With r2SCAN meta-GGA, we obtain for orthorhombic BaSrTeO5 (Pnma, no. 62) a bulk modulus K of 95 GPa.

With r2SCAN meta-GGA, we obtain for rhombohedral Zr6InC (R-3, no. 148) a bulk modulus K of 106 GPa.